SevenNet-0 (machine-learned potential) run on InSmTeSe (space group R3m) finished: unit cell volume (hexagonal axes, Z = 3) = 391.4 Å³
GGA-PBE run on ordered ZrGe0.5Si0.5O4 (space group I-4) finished: unit cell volume = 252.0 Å³, number of atoms in the cell = 24
GGA-PBE run on zinc-blende CuCl (space group F-43m) finished: unit cell volume = 164.7 Å³, number of atoms in the cell = 8
r²SCAN run on Co2CaBa4N4 (space group P2_1/c) finished: unit cell volume = 1027 Å³, number of atoms in the cell = 44
r²SCAN run on PdNiTi4 (space group P4/mmm) finished: unit cell volume (6 atoms) = 91.15 Å³, volume per atom = 15.19 Å³
r²SCAN run on alpha-VSr2O4 finished: unit cell volume = 183.3 Å³, number of formula units Z = 2
r2SCANh run on Ra2Rb2O3 (space group C2/m) finished: unit cell volume (Z = 2) = 378.8 Å³, volume per atom = 27.06 Å³
MACE-MPA-0 (machine-learned potential) run on IrSe2 (space group P4_2/mnm) finished: unit cell volume (6 atoms) = 127.7 Å³
r²SCAN run on TlBiTi2O6 (space group R3m) finished: unit cell volume (hexagonal axes) = 390.0 Å³, number of atoms in the cell = 30
r²SCAN run on Al5AuSi4 (space group P3) finished: unit cell volume (80 atoms) = 1487 Å³
GGA-PBEsol run on Sn2SiC (space group Pmn2_1) finished: unit cell volume (Z = 2) = 150.0 Å³
r2SCAN+rVV10 run on Rh4Ba3Sb4 (space group Immm) finished: unit cell volume = 568.9 Å³, number of formula units Z = 2
GGA-PBEsol run on NiPdSi4 (space group P4/mmm) finished: unit cell volume = 86.69 Å³, number of atoms in the cell = 6
OFR2 run on Rh2PtCuAl4 (space group R-3m) finished: unit cell volume (hexagonal axes, 24 atoms) = 320.3 Å³
DFT-LDA run on HPbOBr (space group Pnma) finished: unit cell volume (Z = 4) = 281.3 Å³, volume per atom = 17.58 Å³
r2SCAN+U run on V2CaO4 (space group Fddd) finished: unit cell volume = 672.6 Å³, number of formula units Z = 8, volume per atom = 12.01 Å³
SevenNet-0 (machine-learned potential) run on Al2GaBN4 (space group P3m1) finished: unit cell volume = 78.02 Å³, number of formula units Z = 1
r²SCAN run on Bi3NiTh5 (space group P6_3/mcm) finished: unit cell volume (Z = 2) = 525.2 Å³
rVV10 run on Mo3S4Se2 (space group P-3m1) finished: unit cell volume = 173.9 Å³, number of formula units Z = 1
HSE run on Bi2CaBa4O2 (space group P4/mmm) finished: unit cell volume = 292.9 Å³, number of formula units Z = 1
GGA-PBE run on VBiO4 (space group Cmmm) finished: unit cell volume = 157.6 Å³, number of formula units Z = 2
r2SCAN+D3(BJ)-ATM run on AgPdSrAs2 (space group P4/nmm) finished: unit cell volume (Z = 2) = 207.6 Å³, volume per atom = 20.76 Å³
r²SCAN run on Be2AuAlO4 (space group P-3m1) finished: unit cell volume (8 atoms) = 71.52 Å³
SevenNet-0 (machine-learned potential) run on TiNbTaN3 (space group Amm2) finished: unit cell volume = 128.7 Å³, number of formula units Z = 2
r²SCAN run on La2Pt4AgSb3 (space group P-4m2) finished: unit cell volume (Z = 1) = 224.0 Å³
r²SCAN run on Zn3PtCa4 (space group Pmm2) finished: unit cell volume (Z = 1) = 201.5 Å³
r²SCAN run on WTaCaC (space group P4/nmm) finished: unit cell volume = 136.0 Å³, number of formula units Z = 2
r2SCAN+rVV10 run on AlThCN (space group P4/nmm) finished: unit cell volume (Z = 2) = 121.0 Å³
GGA-PBEsol run on Ga2HgSe2 (space group R-3m) (remark: doubtful: it relaxed to a cell whose proportions differ from the given one's by over 8%) finished: unit cell volume (hexagonal axes) = 393.5 Å³, number of atoms in the cell = 15
vdW-DF-cx run on BiHf (space group Cmcm) finished: unit cell volume (Z = 12) = 575.8 Å³, volume per atom = 23.99 Å³
GGA-PBEsol run on Ga4P3Sb (space group P-43m) finished: unit cell volume = 176.4 Å³, number of formula units Z = 1
LAK run on elpasolite BiAgCs2Cl6 finished: unit cell volume = 1298 Å³, number of atoms in the cell = 40, volume per atom = 32.45 Å³